Calculated properties

Task: estimate the PET-OMat-S (machine-learned potential) result for beta-tin Ge (I41/amd).
Answer: volume of the unit cell 77.38 Å³, number of atoms in the cell 4 and volume per atom 19.35 Å³

Q: What does PBEsol give for PdPt2NiGe2 (P3m1)?
A: The volume of the unit cell is 88.50 Å³, the number of formula units Z is 1 and the volume per atom is 14.75 Å³.

Q: What does PBEsol give for Pt12Ag3Sn (P4/mmm)?
A: The volume of the unit cell (16 atoms) is 247.4 Å³ and the volume per atom is 15.47 Å³.

Q: What does r2SCAN give for Sn2As12P7 (P-3)?
A: The volume of the unit cell is 943.3 Å³, the number of formula units Z is 2 and the volume per atom is 22.46 Å³.

Task: estimate the PBE+D3(BJ) result for Al2AsSb (R3m).
Answer: volume of the unit cell (hexagonal axes) 310.7 Å³ and number of atoms in the cell 12

Q: What does PET-OMat-S (machine-learned potential) give for Y3Ge2Si2 (C2/m)?
A: The volume of the unit cell is 298.5 Å³ and the number of atoms in the cell is 14.

Task: estimate the MACE-MPA-0 (machine-learned potential) result for BaIr2Tl5 intermetallic (Immm).
Answer: volume of the unit cell 430.0 Å³, number of atoms in the cell 16 and volume per atom 26.88 Å³

Task: estimate the PBEsol result for In3GaSe4 (I-42m).
Answer: volume of the unit cell 408.8 Å³ and number of atoms in the cell 16

Q: What does MACE-MPA-0 (machine-learned potential) give for SrHg2In2 intermetallic (I4/mmm)?
A: The volume of the unit cell is 286.4 Å³ and the number of formula units Z is 2.

Task: estimate the r2SCAN result for Hf3PdO (hafnium palladium oxide) (Cmcm).
Answer: volume of the unit cell 328.1 Å³ and number of formula units Z 4

Task: estimate the r2SCAN result for TaNi3Pd2 intermetallic (Cmmm).
Answer: volume of the unit cell (12 atoms) 156.2 Å³

Task: estimate the r2SCAN result for ZrPtGa5 intermetallic (P4/mmm).
Answer: volume of the unit cell (Z = 1) 121.2 Å³

Task: estimate the PET-MAD-S 1.6 (machine-learned potential) result for V2Au3 intermetallic (I4/mmm).
Answer: volume of the unit cell (Z = 2) 157.3 Å³

Task: estimate the PBEsol result for BaAg2SeTe (P3m1).
Answer: volume of the unit cell 137.7 Å³ and number of formula units Z 1

Task: estimate the r²SCAN+rVV10 result for SrAg2SnSe4 (strontium silver tin selenide) (I222).
Answer: volume of the unit cell 423.5 Å³ and number of atoms in the cell 16

Q: What does optB86b-vdW give for SbTeS (C2/m)?
A: The volume of the unit cell (12 atoms) is 349.7 Å³.